Calculated properties

| compound | space group | system | method | remark | result |
|---|---|---|---|---|---|
| ordered MgGe<sub>0.5</sub>Si<sub>0.5</sub>N<sub>2</sub> | Pmn2<sub>1</sub> | manganese substituting for magnesium (Mn<sub>Mg</sub>), in the growth regime where the defect forms most readily | r²SCAN with HSE06 band edges | - | formation energy at the VBM for charge state -1 5.49 eV |
| Mg5HgO6 | C2/m | (10-1) surface | G₀W₀@r²SCAN, with the vacuum from r²SCAN | - | surface one-shot GW electron affinity at the most stable facet 2.02 eV; ionisation energy of the most stable surface (G₀W₀) 5.95 eV |
| Zr<sub>2</sub>Se<sub>3</sub> | P-31c | - | r2SCAN | metallic, and in good metals electrons carry most of the heat | ratio of bulk to shear moduli (K/G) 1.56; longitudinal elastic wave velocity (v<sub>l</sub>) 4.65 km/s; transverse speed of sound 2.73 km/s; average sound velocity 3.03 km/s; Debye temp. 314 K; minimum lattice contribution to the thermal conductivity 0.68 W m-1 K-1 |
| Ti4CuN2 | Cmcm | - | r2SCAN | - | volume 12.0 Å^3/atom |
| MgZnSi | P4<sub>2</sub>/mmc | m/n superlattice, m = 1, n = 1 | r2SCAN | - | formation enthalpy -0.02 eV per atom |
| YbCuGa3 | C2/m | - | r2SCAN | - | reflectance dip wavelength 420 nm; dip reflectivity R<sub>dip</sub> 50 % |
| BiTiSbO6 | P-31c | (0001) surface, ending in half a plane of Bi over 3 O | r2SCAN | - | shift of the outer Bi atoms toward the vacuum, relative to the slab midplane -0.39 Å |
| Zn<sub>2</sub>PtO<sub>4</sub> | Imma | - | derived from HSE06, and from the study of doping limits (r²SCAN, against HSE06's band edges) | - | width of the Fermi-level window between the doping limits 1.21 eV |